First-principles data

a-Al50N50, Sn replacing Al (Sn_Al) | DFT-HSE06 (remark: this method missed its lab check in oxides; a learned potential made the glass) | standard deviation over sites of the vertical level above valence band (charge 0 to +1) 0.49 eV | standard deviation over sites of the vertical level above valence band (charge 0 to -1) 0.50 eV | standard deviation over sites of the vertical level above valence band (charge -1 to 0) 0.62 eV
amorphous HfAl2O5, Al on Hf's site | DFT-HSE06 (remark: this method missed its lab check; a learned potential made the glass; only 3 of 6 sites gave a value) | standard deviation over sites of the vertical level above valence band (charge 0 to -1) 0.13 eV